DFT results

| formula | symmetry | functional | remark | result |
|---|---|---|---|---|
| rhombohedral AlIn2GaO6 | R3 | DFT-r2SCAN | - | unit cell volume (hexagonal axes) 324.9 Å³; number of formula units Z 3 |
| BaSnS2 | Pm | PBEsol+D3 | - | cell volume V (Z = 1) 106.1 Å³ |
| Br$_2$Mg | #194 | PBEsol+D3(BJ) | - | cell volume V 179.4 Å³; number of formula units Z 2 |
| Ag$_2$Ca$_3$P$_4$Sn$_2$ | #164 | r²SCAN+rVV10 | - | unit cell volume 257.6 Å³; number of formula units Z 1 |
| FeMnNi$_5$Pd | #123 | MACE-MPA-0 (machine-learned potential) | - | unit cell volume (8 atoms) 95.95 Å³ |
| CuGa$_2$N$_5$Si$_2$ | #36 | DFT-r2SCAN | - | unit cell volume (40 atoms) 416.4 Å³ |
| AlBr$_6$Rh | #5 | r²SCAN+D3(BJ) | - | unit cell volume 425.0 Å³; number of atoms in the cell 16 |
| Na$_3$NpO$_4$(OH)$_2$·6H$_2$O | #15 | r²SCAN+rVV10 | - | unit cell volume 1090 Å³; number of atoms in the cell 120 |
| Li$_2$O$_6$PbW | #83 | PBE+U | - | volume of the unit cell (10 atoms) 123.6 Å³ |
| Ag$_2$Cl$_5$Pd | #2 | DFT-r2SCAN | - | unit-cell volume 393.3 Å³; number of atoms in the cell 16; volume per atom 24.58 Å³ |
| MgLaRhSi2 | F222 | MS-PBEl | - | volume of the unit cell 376.3 Å³; number of formula units Z 4 |
| CdLi$_2$O$_2$ | #164 | DFT-r2SCAN | - | unit cell volume 50.50 Å³; number of atoms in the cell 5 |
| ordered SrSe$_{0.5}$Te$_{0.5}$ | #160 | PET-OMAD-S (machine-learned potential) | - | unit cell volume (hexagonal axes, 12 atoms) 396.8 Å³ |
| MgCdHg3S5 | R3m | DFT-HSE06 | - | volume of the unit cell (hexagonal axes) 755.8 Å³; number of atoms in the cell 30; volume per atom 25.19 Å³ |
| Zr3Se | P42/n | r²SCAN+D4 | - | volume of the unit cell (32 atoms) 655.7 Å³; volume per atom 20.49 Å³ |
| N$_2$ScY | #25 | PET-OMat-S (machine-learned potential) | - | cell volume 158.0 Å³; number of formula units Z 3 |
| CuO$_6$V$_2$ | #2 | r²SCAN+U | - | cell volume (Z = 1) 110.6 Å³ |
| O$_6$Ru$_3$V | #146 | DFT-PBE | doubtful | unit cell volume (hexagonal axes, Z = 3) 313.0 Å³ |
| C$_5$H$_6$OS$_2$ | #4 | r²SCAN+D4 | - | volume of the conventional unit cell (Z = 2) 330.1 Å³ |
| KO$_6$RuTe | #149 | DFT-PBEsol | not the ground state | volume of the unit cell 139.9 Å³; number of formula units Z 1 |
| Al$_5$Cu$_2$ | #194 | SevenNet-l3i5 (machine-learned potential) | - | unit cell volume 419.5 Å³; number of atoms in the cell 28; volume per atom 14.98 Å³ |
| AsGaSe | #198 | DFT-PBE | - | volume of the unit cell 260.6 Å³; number of atoms in the cell 12 |
| Ba2CdO3 | Immm | SevenNet-0 (machine-learned potential) | - | unit cell volume (Z = 2) 228.0 Å³ |
| Mo$_2$Nb$_2$O$_{11}$ | #12 | r²SCAN+rVV10 | - | unit cell volume 391.5 Å³; number of formula units Z 2 |